First-principles data

MgSrSi in Pnma by HSE06 + spin-orbit coupling → conductivity-to-relaxation-time ratio (undoped, c direction, 300 K) 0.0010 ×10¹⁸ per Ω m s, conductivity-to-relaxation-time ratio (undoped, c direction, 600 K) 0.10 ×10¹⁸ per Ω m s, conductivity-to-relaxation-time ratio (undoped, c direction, 900 K) 0.70 ×10¹⁸ per Ω m s
Bi3SeS3 in P21/m by HSE06 + spin-orbit coupling → intrinsic σ/τ along the most conductive axis at 300 K 410 ×10¹⁸ per Ω m s, intrinsic σ/τ along the most conductive axis at 600 K 400 ×10¹⁸ per Ω m s, intrinsic σ/τ along the most conductive axis at 900 K 390 ×10¹⁸ per Ω m s, σ/τ (no doping, second principal direction, T = 300 K) 260 ×10¹⁸ per Ω m s, σ/τ (no doping, second principal direction, T = 600 K) 260 ×10¹⁸ per Ω m s, σ/τ (no doping, second principal direction, T = 900 K) 250 ×10¹⁸ per Ω m s
hexagonal moly disilicide by HSE06 + spin-orbit coupling → ratio of electrical conductivity to relaxation time at 300 K without doping 8.4e-05 ×10¹⁸ per Ω m s, ratio of electrical conductivity to relaxation time at 600 K without doping 0.043 ×10¹⁸ per Ω m s, ratio of electrical conductivity to relaxation time at 900 K without doping 0.44 ×10¹⁸ per Ω m s
pyrite-type lead(IV) oxide in Pa-3 by r²SCAN + spin-orbit coupling (remark: The undoped crystal's own electrons and holes change the coefficient by 10 μV/K or more up to 10²¹ per cm³ at 300 K, up to 10²¹ at 600 K and up to 10²¹ at 900 K, and the second set's often at heavier doping and lower temperature too. Those values, of which some even have their sign reversed, hang on the overlap, and on giving electrons and holes the same relaxation time. r2SCAN can close a real gap. HSE06 gives these bands no gap) → ratio of electrical conductivity to relaxation time at 300 K without doping 5.1 ×10¹⁸ per Ω m s, ratio of electrical conductivity to relaxation time at 600 K without doping 10 ×10¹⁸ per Ω m s, ratio of electrical conductivity to relaxation time at 900 K without doping 16 ×10¹⁸ per Ω m s